Crystal, Space group, System, Functional, c-axis κl at T = 300 K obtained by solving the BTE at the HSE06 level [W/m·K]
Re2SeS3, #2, temperature: 300, HSE06+D3, 11.98